First-principles data

Cd₂AlCr₃S₈ (cadmium aluminum chromium sulfide) (space group R3̄m, #166) was studied in WC, where its mean electron mass equals 0.30 electron masses.